Calculated properties

Q: What does r2SCAN+rVV10 shifted to the HSE06 gap give for alpha-dibasic lead sulfate?
A: The refractive index at long wavelengths is 2.10, the electronic permittivity is 4.40, the refractive index at 589 nm is 2.17, the birefringence at long wavelengths is 0.094, the birefringence at 589 nm is 0.110 and the Abbe number is 22.

Q: What does r2SCAN+rVV10 shifted to the HSE06 gap give for monoclinic K2CeHo2S6 [C2/m]?
A: The refractive index at long wavelengths is 2.19, the electronic permittivity is 4.79, the refractive index at 589 nm is 2.35, the birefringence at long wavelengths is 0.214, the birefringence at 589 nm is 0.315 and the onset of direct absorption at 1 per μm is 2.71 eV.

Task: estimate the r2SCAN+rVV10 shifted to the HSE06 gap result for monoclinic Cs2Cd2S3 [C2/m].
Answer: refractive index at long wavelengths 2.11, electronic permittivity 4.47, refractive index at 589 nm 2.23, birefringence at long wavelengths 0.085, birefringence at 589 nm 0.119 and onset of direct absorption at 1 per μm 2.64 eV

Task: estimate the r2SCAN shifted to the HSE06 gap result for orthorhombic YCuSnSe3 [Cmcm].
Answer: refractive index at long wavelengths 3.18, electronic permittivity 10.1, refractive index at 589 nm 3.78, birefringence at long wavelengths 0.232, birefringence at 589 nm 0.389 and onset of direct absorption at 1 per μm 2.14 eV